Calculated properties

Si0.5B0.45Li0.05O1.7 glass
functional: r2SCAN+rVV10
remark: a learned potential made the glass; the cells have voids
ρ: 2.12 g/cm^3

Mg3Ag5 (Cmmm)
functional: LDA
mass density: 7.67 g/cm^3
density of states at the Fermi level: 0.30 per eV per atom

Mg2ZrPd (P4/mmm)
functional: PBEsol
mass density: 5.506 g/cm^3
avg. NN distance rNN: 2.800 Å
unit cell dimension a: 3.056 Å
unit cell dimension c: 7.953 Å
average of the 12 shortest interatomic distances from the Pd site: 2.828 Å

cesium hexafluoroiodate(V) (CsIF6) (R-3m)
functional: r2SCAN
mass density: 3.905 g/cm^3
avg. NN distance rNN: 2.138 Å
unit cell dimension a: 8.178 Å
unit cell dimension c: 8.233 Å
first-shell ⟨d⟩ at the F site: 1.997 Å

Sc2SbS (R-3m)
functional: r2SCAN+rVV10
mass density: 4.80 g/cm^3
E_hull (compound itself excluded from the hull): 69 meV per atom
energy of cohesion: 5.16 eV atom⁻¹
density of states at the Fermi level: 0.46 per eV per atom

beryllium antimonide (Be3Sb2) (Ia-3), NSP calculation
functional: r2SCAN
mass density: 4.70 g/cm^3
energy of cohesion: 3.03 eV atom⁻¹
density of states at the Fermi level: 0.012 per eV per atom

YHfN2 (P4/mmm)
functional: r2SCAN
mass density: 9.49 g/cm^3
E_hull (compound itself excluded from the hull): 69 meV per atom
energy of cohesion: 6.92 eV atom⁻¹
density of states at the Fermi level: 0.20 per eV per atom

Bi15Sc16HfS48 (R3)
functional: r2SCAN
mass density: 4.86 g/cm^3
energy of cohesion: 4.39 eV atom⁻¹

LaGaTeO6 (Pna21)
functional: r2SCAN
mass density: 6.46 g/cm^3
energy of cohesion: 5.09 eV atom⁻¹

Mg2ZrO3 (P-3m1)
functional: r2SCAN
mass density: 5.04 g/cm^3
E_hull (compound itself excluded from the hull): 94 meV per atom
energy of cohesion: 5.80 eV atom⁻¹

silicon ditelluride (SiTe2) (I41/acd)
functional: r2SCAN+rVV10
mass density: 4.61 g/cm^3
energy of cohesion: 3.34 eV atom⁻¹
lab value: SiTe2 (CdI2 type, P-3m1): density 4.39 g/cm³ (pycnometry)

ScAsSe3 (P21/m)
functional: PBEsol
mass density: 4.982 g/cm^3
avg. NN distance rNN: 2.622 Å
unit cell dimension a: 6.685 Å
lattice parameter b: 3.781 Å
unit cell dimension c: 9.644 Å
conventional unit-cell parameter β: 102.7 degrees

Sr4Ca5 (I4/mmm)
functional: r2SCAN
mass density: 2.08 g/cm^3

Au6AlBi (P4/mmm)
functional: r2SCAN
remark: elastically unstable
mass density: 14.6 g/cm^3

Co2Se (Cmcm)
functional: r2SCAN+rVV10
mass density: 6.97 g/cm^3

PdZrF8 (P4/mmm)
functional: r2SCAN+rVV10
mass density: 4.57 g/cm^3
E_hull (compound itself excluded from the hull): 297 meV per atom
energy of cohesion: 4.19 eV atom⁻¹
density of states at the Fermi level: 0.17 per eV per atom

SrNbO2N (Ima2)
functional: r2SCAN
mass density: 5.71 g/cm^3

Na4B5C5 (Ima2)
functional: r2SCAN
mass density: 2.39 g/cm^3
E_hull (compound itself excluded from the hull): 50 meV per atom
energy of cohesion: 5.34 eV atom⁻¹
density of states at the Fermi level: 0.18 per eV per atom

Nb5Tl2Te2 (P4/nmm)
functional: PBEsol
mass density: 9.42 g/cm^3
density of states at the Fermi level: 0.80 per eV per atom

CuPt3CrS5 (Imm2)
functional: r2SCAN+rVV10
mass density: 7.76 g/cm^3
E_hull (compound itself excluded from the hull): 144 meV per atom
energy of cohesion: 4.65 eV atom⁻¹
density of states at the Fermi level: 0.19 per eV per atom

CrB-type ScGa
functional: r2SCAN
mass density: 4.782 g/cm^3
average of the 9 shortest interatomic distances from the Ga site: 2.820 Å

ordered Mg1.5Cd0.5Cu (P4/mmm)
functional: r2SCAN
mass density: 5.083 g/cm^3
avg. NN distance rNN: 2.763 Å
average of the 14 shortest interatomic distances from the Cd site: 3.131 Å

Ag2MgSbSe4 (I-4)
functional: r2SCAN+rVV10
mass density: 5.08 g/cm^3

Na3Mg2SbS6 (C2/m)
functional: r2SCAN
mass density: 2.97 g/cm^3
E_hull (compound itself excluded from the hull): -12 meV per atom
energy of cohesion: 3.44 eV atom⁻¹

ordered In0.25Ga0.75Te (R3m)
functional: r2SCAN+rVV10
mass density: 5.47 g/cm^3
E_hull (compound itself excluded from the hull): 18 meV per atom
energy of cohesion: 3.12 eV atom⁻¹

Y4Ge3 (I-43d)
functional: r2SCAN
mass density: 5.50 g/cm^3
E_hull (compound itself excluded from the hull): -33 meV per atom
energy of cohesion: 5.03 eV atom⁻¹
density of states at the Fermi level: 0.05 per eV per atom

CuSnP (Pnma)
functional: r2SCAN+rVV10
mass density: 6.01 g/cm^3
E_hull (compound itself excluded from the hull): 82 meV per atom
energy of cohesion: 3.73 eV atom⁻¹
density of states at the Fermi level: 0.06 per eV per atom

Sr4AuCu3 (Pmm2)
functional: r2SCAN
mass density: 5.351 g/cm^3
avg. NN distance rNN: 2.884 Å
unit cell dimension a: 4.426 Å
lattice parameter b: 4.483 Å
unit cell dimension c: 11.54 Å
average of the 7 shortest interatomic distances from the Sr site: 3.289 Å

Ta5Zn (P21/m)
functional: r2SCAN
mass density: 15.41 g/cm^3
E_hull (compound itself excluded from the hull): 82 meV per atom
energy of cohesion: 6.85 eV atom⁻¹
density of states at the Fermi level: 0.93 per eV per atom

As8Ge14Sb14Te64 glass
functional: r2SCAN+rVV10
remark: a learned potential made the glass
ρ: 5.585 g/cm^3
Young's modulus: 20.465 GPa
mean number of nearest neighbours: 2.643
average distance between bonded atoms: 2.764 Å
ΔEf: 0.048 eV atom⁻¹

CaPtZn (Pnma)
functional: r2SCAN
mass density: 8.47 g/cm^3
E_hull (compound itself excluded from the hull): -31 meV per atom
energy of cohesion: 3.94 eV atom⁻¹
density of states at the Fermi level: 0.33 per eV per atom

AgMn3Cl8 (C2/m)
functional: r2SCAN+rVV10
mass density: 3.40 g/cm^3
E_hull (compound itself excluded from the hull): 28 meV per atom
energy of cohesion: 3.38 eV atom⁻¹